Calculated properties

Compound	Space group	Theory	Remark	Energy of mixing from PbO2 and SnO2 in the P42/mnm structure [meV/atom]
Sn₃PbO₈	Immm, No. 71	PET-OMAD-S (machine-learned potential)	doubtful: the cell and its end members may not have kept one structure	12.01